1. amorphous Si0.82La0.18O1.91: r²SCAN (remark: a learned potential made the glass) static dielectric constant 6.473
2. amorphous As7Se73S20: r²SCAN (remark: a learned potential made the glass) static dielectric constant 7.452